PBEsol+DMFT run on VMn2Si [P4/mmm], -1.5% biaxial strain in the (001) plane finished: coefficient of the T-linear term in the electronic heat capacity = 13.236 mJ/(mol K²)
PBEsol+DMFT run on Al2PtNi [P4/mmm], -1.6% [001] uniaxial strain finished: coefficient of the T-linear term in the electronic heat capacity = 4.128 mJ/(mol K²)
PBEsol+DMFT run on NiCo3AgNb [R3m], +1.5% (0001) biaxial strain finished: coefficient of the T-linear term in the electronic heat capacity = 42.438 mJ/(mol K²)
PBEsol+DMFT run on Al3AgNiCo [I4/mmm], I4/mmm-type order, 80% pairs of dissimilar atoms finished: coefficient of the T-linear term in the electronic heat capacity = 10.086 mJ/(mol K²)